First-principles data

Q: What does PET-MAD-S 1.6 (machine-learned potential) give for ZnGa4P4S [R3m]?
A: The lowest optical phonon at the zone centre (negative if imaginary) is 54.74 cm⁻¹.

Q: What does MACE-MPA-0 (machine-learned potential) give for NiSi2 [Fm-3m] (+4.5% shear strain between [110] and [001])?
A: The lowest optical phonon at the zone centre (negative if imaginary) is 251.3 cm⁻¹.

Q: What does rVV10 give for Hf3S2Se3Te [P3m1] (ε_biax = -2.4% in the (0001) plane, all other strains zero)?
A: The lowest optical phonon at the zone centre (negative if imaginary) is 19.78 cm⁻¹.

Q: What does DFT-PBEsol give for LaNb2Ru3 [P4/mmm] ((100) in-plane biaxial strain of +0.8%)?
A: The lowest optical phonon at the zone centre (negative if imaginary) is 57.04 cm⁻¹.